* TiMgLa2O6 in P2_1/c, p-type conduction: HSE06 + spin-orbit coupling Seebeck coefficient S at T = 600 K and doping concentration 1e+18 cm⁻³ 771 μV K⁻¹, Seebeck coefficient S at T = 600 K and doping concentration 1e+19 cm⁻³ 573 μV K⁻¹, Seebeck coefficient S at T = 600 K and doping concentration 1e+20 cm⁻³ 378 μV K⁻¹, Seebeck coefficient S at T = 600 K and doping concentration 1e+21 cm⁻³ 199 μV K⁻¹
* MoZr2Si2 in P4/mbm: PET-OMAD-S (machine-learned potential) average volume per atom 16.7 Å3/atom
* SnBaSi2O6 in Cmcm: r2SCAN energy above hull (E_hull) 1 meV/atom, cohesive energy (E_coh) 6.00 eV per atom, density ρ 4.48 g cm⁻³, DFT+SOC formation energy -2.830 eV per atom
* PdCaF4 in I4/mcm, p-type conduction: HSE06 + spin-orbit coupling (remark: The holes are so heavy that they may hop rather than move in bands, which the calculation assumes) (S²σ/τ)_max at T = 300 K 8.3 ×10¹⁰ W/(m K² s), (S²σ/τ)_max at T = 600 K 6.0 ×10¹⁰ W/(m K² s), (S²σ/τ)_max at T = 900 K 4.4 ×10¹⁰ W/(m K² s)
* K3CrPu3S8 in R-3m: r2SCAN+rVV10 μ_Cr 2.90 Bohr magnetons, μ_Pu 4.51 Bohr magnetons
* CuCaSi2 in P2_1/m: r2SCAN attenuation length at a wavelength of 30.4 nm from time-dependent DFT 25.5 nm, attenuation length at a wavelength of 58.4 nm from time-dependent DFT 36.7 nm, TDDFT reflectance at 30.4 nm 0.91 %, TDDFT reflectance at 58.4 nm 2.1 %, optical penetration depth at 30.4 nm divided by that at 58.4 nm 0.70
* Al5NiRh2Ru2 in P4mm: PET-OMat-S (machine-learned potential) single-crystal elastic constant C44 106.6 GPa, polycrystalline Poisson's ratio ν (Hill average) 0.261, polycrystalline longitudinal sound velocity 6.543 km s⁻¹, polycrystalline transverse sound velocity 3.719 km s⁻¹, ΘD (elastic) 520.2 K
* ZrBi2Rb3Te6 in C2/m: r2SCAN+rVV10 NN Zr–Te separation 2.98 Å, NN Bi–Te separation 3.14 Å, NN Rb–Te separation 3.59 Å